Computed values

- SrLaAsS [No. 160]: r²SCAN and r²SCAN+rVV10 largest component of the Pockels tensor 3.84 pm/V, maximum electro-optic figure of merit n³r 67.7 pm/V, maximum n³r/ε with ε along the applied field 4.36 pm/V
- K2ErPuTe4 [No. 10]: HSE06 (remark: 4f levels left out) calculated direct band gap 1.93 eV
- LiIn2GaF6 [No. 225]: r2SCAN average partial charge on lithium by Bader partitioning 0.94 e, average partial charge on indium by Bader partitioning 0.95 e, average partial charge on gallium by Bader partitioning 2.17 e, average partial charge on fluorine by Bader partitioning -0.84 e
- Ta5MoN6 [No. 174]: PET-OMAD-S (machine-learned potential) lowest optical phonon frequency at Γ (imaginary shown as negative) 150.9 1/cm